PtAg5 (Cm) by r2SCAN => mean Bader charge (Pt) -0.43 e, mean Bader charge (Ag) 0.09 e
BaTeSe (Imm2) by r2SCAN+rVV10 => mean Bader charge (Ba) 1.45 e, mean Bader charge (Te) -0.43 e, mean Bader charge (Se) -1.02 e
TlCaTiBr6 (C2/c) by r2SCAN+U+rVV10 => mean Bader charge (Tl) 0.73 e, mean Bader charge (Ca) 1.56 e, mean Bader charge (Ti) 1.82 e, mean Bader charge (Br) -0.68 e
RbSrTaSe4 (P2_1/m) by r2SCAN+rVV10 => mean Bader charge (Rb) 0.83 e, mean Bader charge (Sr) 1.54 e, mean Bader charge (Ta) 1.80 e, mean Bader charge (Se) -1.04 e
MnPt3 (Cmmm) by r2SCAN => mean Bader charge (Mn) 1.04 e, mean Bader charge (Pt) -0.35 e
Cs4CdCl6 (R-3c) by r2SCAN+rVV10 => mean Bader charge (Cs) 0.86 e, mean Bader charge (Cd) 1.20 e, mean Bader charge (Cl) -0.77 e
Ca3Fe5Sn3O16 (Pm) by r2SCAN+U => mean Bader charge (Ca) 1.57 e, mean Bader charge (Fe) 1.83 e, mean Bader charge (Sn) 2.52 e, mean Bader charge (O) -1.34 e
Cu7P (Fm-3m) by r2SCAN => mean Bader charge (Cu) 0.08 e, mean Bader charge (P) -0.53 e
Fe2IrGa (F-43m) by r2SCAN => mean Bader charge (Fe) 0.41 e, mean Bader charge (Ir) -1.28 e, mean Bader charge (Ga) 0.47 e
NaPbMnCl6 (C2) by r2SCAN+U+rVV10 => mean Bader charge (Na) 0.88 e, mean Bader charge (Pb) 1.38 e, mean Bader charge (Mn) 1.61 e, mean Bader charge (Cl) -0.64 e
CaLa2Au (Cmcm) by r2SCAN => mean Bader charge (Ca) 1.15 e, mean Bader charge (La) 0.51 e, mean Bader charge (Au) -2.17 e
ZrPdZn2 (F-43m) by r2SCAN => mean Bader charge (Zr) 1.53 e, mean Bader charge (Pd) -1.21 e, mean Bader charge (Zn) -0.16 e
Sc2IrGe2 (C2/m) by r2SCAN => mean Bader charge (Sc) 1.59 e, mean Bader charge (Ir) -1.69 e, mean Bader charge (Ge) -0.74 e
Hg3Se2F2 (I2_13) by r2SCAN => mean Bader charge (Hg) 0.66 e, mean Bader charge (Se) -0.21 e, mean Bader charge (F) -0.78 e
C14H8N4S2 (P2_1/c) by r2SCAN+rVV10 => mean Bader charge (C) 0.28 e, mean Bader charge (H) 0.09 e, mean Bader charge (N) -1.30 e, mean Bader charge (S) 0.27 e
Cs2CrTiS4 (Fddd) by r2SCAN+rVV10 => mean Bader charge (Cs) 0.83 e, mean Bader charge (Cr) 1.18 e, mean Bader charge (Ti) 1.74 e, mean Bader charge (S) -1.14 e